Simulation summary

## Ti5TaSiC3 (P3m1)
PBEsol+DMFT results
electronic heat capacity coefficient γ: 20.63 mJ/(mol K²)

## La11Ni4Zn9 (Cmmm)
r²SCAN results
energy above hull: 0.0 meV/atom
cohesive energy: 3.46 eV/atom
states at Fermi level: 0.73 per eV per atom
unenhanced Sommerfeld coefficient: 41.3 mJ/(mol K²)
density: 6.78 g/cm³

## orthorhombic NbVN₂ (Imm2, no. 44), +2.4% uniaxial deformation along [001]
PBEsol+DMFT results
electronic heat capacity coefficient γ: 0.864 mJ/(mol K²)

## YSc (P-3m1)
r²SCAN results
energy above hull: 56 meV/atom
cohesive energy: 4.02 eV/atom
states at Fermi level: 0.79 per eV per atom
unenhanced Sommerfeld coefficient: 3.70 mJ/(mol K²)
density: 3.80 g/cm³